Computed values

compound, symmetry, method, refractive index at 589 nm (E ⊥ c), refractive index nc at 589 nm
K7PbBi2B15O30, "R32, no. 155", r2SCAN shifted to the HSE06 gap, 1.64, 1.66